Calculated properties

Zn₄Rh₅Hf (P4/mmm) by r²SCAN -> energy above the convex hull 63 meV per atom, cohesion energy 4.54 eV/atom, D(E_F) 0.37 per eV per atom, unenhanced Sommerfeld coefficient γ 8.6 mJ/(mol K²), density 11.24 g cm⁻³, formation energy per atom including spin-orbit coupling -0.594 eV/atom
CrFeCuTe₄ (P4₁22) by r²SCAN -> energy above the convex hull 49 meV per atom, cohesion energy 3.23 eV/atom, D(E_F) 0.43 per eV per atom, unenhanced Sommerfeld coefficient γ 7.07 mJ/(mol K²), density 6.58 g cm⁻³, formation energy per atom including spin-orbit coupling -0.213 eV/atom
WV₄Ti (F-43m), -2% biaxial strain in the (001) plane by PBEsol+DMFT -> electronic heat capacity coefficient 29.424 mJ/(mol K²)
CuNpPO (P4/nmm) by r²SCAN -> energy above the convex hull 0.0 meV per atom, cohesion energy 5.52 eV/atom, D(E_F) 0.07 per eV per atom, unenhanced Sommerfeld coefficient γ 0.64 mJ/(mol K²), density 9.73 g cm⁻³, formation energy per atom including spin-orbit coupling -1.889 eV/atom
MgTaNbO6 (P21212) by r²SCAN -> constant-volume heat capacity (Cv, 50 K) 18.0 J/(mol K), constant-volume heat capacity (Cv, 100 K) 59.4 J/(mol K), constant-volume heat capacity (Cv, 200 K) 127.8 J/(mol K), constant-volume heat capacity (Cv, 298 K) 164.7 J/(mol K), constant-volume heat capacity (Cv, 600 K) 205.2 J/(mol K), constant-volume heat capacity (Cv, 1000 K) 216.9 J/(mol K)
a-Co₇₃Mo₆B₂₁ (at.%) by r²SCAN (remark: a learned potential made the glass) -> vibrational entropy at room temperature 3.08 k_B per atom, zero point energy E_ZP 48.3 meV per atom
InPt₃Sb₂ (Cmcm) by r²SCAN -> energy above the convex hull 0.0 meV per atom, cohesion energy 4.63 eV/atom, D(E_F) 0.37 per eV per atom, unenhanced Sommerfeld coefficient γ 5.22 mJ/(mol K²), density 12.74 g cm⁻³, formation energy per atom including spin-orbit coupling -0.500 eV/atom
YbIn3 (Pm-3m) by r²SCAN -> energy above the convex hull 0.0 meV per atom, cohesion energy 2.79 eV/atom, D(E_F) 0.40 per eV per atom, unenhanced Sommerfeld coefficient γ 3.76 mJ/(mol K²), density 8.80 g cm⁻³, formation energy per atom including spin-orbit coupling -0.492 eV/atom
Cu₃Ba₂O₄F₂ (I4/mmm) by r²SCAN -> entropy of lattice vibrations at 50 K 34 J/(mol K), entropy of lattice vibrations at 100 K 106 J/(mol K), entropy of lattice vibrations at 200 K 228 J/(mol K), entropy of lattice vibrations at 298 K 316 J/(mol K), entropy of lattice vibrations at 600 K 493 J/(mol K), entropy of lattice vibrations at 1000 K 629 J/(mol K)
Ga₂Ti₆C (P4/mmm) by r²SCAN -> energy above the convex hull 36 meV per atom, cohesion energy 5.14 eV/atom, D(E_F) 0.70 per eV per atom, unenhanced Sommerfeld coefficient γ 14.94 mJ/(mol K²), density 5.34 g cm⁻³
Zn₆Nd₂Ge₃ (P-62m) by PBEsol, quasi-harmonic to first order, at constant pressure, with the electrons' part, if any -> constant-pressure heat capacity at room temperature calculated with PBEsol 272 J/(mol K)
non-crystalline La₂O₃–SrO (47.1 mol% La₂O₃, 52.9 mol% SrO) by r2SCAN+rVV10 (remark: a learned potential made the glass) -> vibrational entropy at room temperature 3.37 k_B per atom, zero point energy E_ZP 45.0 meV per atom